First-principles data

tetragonal InBP2 (P-4m2) was studied in PET-OMAD-S (machine-learned potential), where its B0 equals 101 GPa.

Within DFT (PBEsol), cubic AgRh3 (Pm-3m) is found to have a B0 of 236 GPa.

Within PET-OMAD-S (machine-learned potential), MgBNi3 (Pm-3m) is found to have a B0 of 156 GPa.

Within DFT (PBEsol), tetragonal InYAl2N4 (I-4) is found to have a B0 of 157 GPa.

MgGeN2 (R3m) (+2.4% biaxial strain in the (0001) plane) was studied in DFT (PBEsol), where its B0 equals 117 GPa.

cubic BaCl2 was studied in PET-OMAD-S+D3(BJ) (machine-learned potential), where its B0 equals 36 GPa. Measurements on BaCl2 (Pnma) find a bulk modulus of 47.2 GPa.

hexagonal Os6GaB3 (P-6m2) was studied in DFT (r2SCAN), where its B0 equals 343 GPa.

Within DFT (PBE), tetragonal ordered Sc0.5In0.5N (P4/mmm) is found to have a B0 of 177 GPa.